Computed values

Task: estimate the r2SCAN meta-GGA result for amorphous Si26.2Ca17.5O29.3N27 (remark: a learned potential made the glass).
Answer: DC dielectric constant 10.6